First-principles data

| Formula | Space group | Method | Remark | Result |
|---|---|---|---|---|
| triclinic Pd13P2 | P-1 | r²SCAN | - | plasma frequency 3.14 eV; rms Fermi velocity 3.67 ×10⁵ m/s; resistivity times mean free path 19.5 ×10⁻¹⁶ Ω m²; lowest plasma frequency 2.81 eV; highest plasma frequency 3.40 eV; resistivity times mean free path along best axis 17.0 ×10⁻¹⁶ Ω m² |
| cubic InTi4NiSe8 | F-43m | optB88-vdW | doubtful: it includes the strain energy of another functional's geometry | formation energy -1.0 eV/atom |